Calculated properties

[PBE0] In₄AlGaP₂As₄ in Cm, biaxially strained by -1.5% in the (001) plane (remark: doubtful: the k-mesh, or the interpolation on it, may be too coarse): calculated band gap = 1.70 eV
[HSE06 hybrid DFT] TcP₃ in Pnma: calculated band gap = 0.95 eV
[HSE06 hybrid DFT] AlB2N2As in P3m1: calculated band gap = 0.78 eV
[HSE06 hybrid DFT] Li2Hg2PSb in R3m, -1.5% uniaxial strain along [1-100]: calculated band gap = 0.00 eV
[HSE06 hybrid DFT] MnNbPdSe₄ in Cm: calculated band gap = 0.00 eV
[r2SCAN meta-GGA] Zr₃Ru₄P₄ in Immm: calculated band gap = 0.00 eV
[HSE06 hybrid DFT] t-ZrO₂, [100]–[001] shear strain: +2.25%: calculated band gap = 5.75 eV [experiment: unstrained ZrO2 (tetragonal, P42/nmc): band gap 5.8 eV]
[HSE06 hybrid DFT] MnGeBr₄ in C2/m: calculated band gap = 3.45 eV